| crystal | symmetry | theory | electronic density of states N(EF) with SO coupling [per eV per atom] |
|---|---|---|---|
| monoclinic HfPu2Li3Se6 | C2/m | r2SCAN | 0.54 |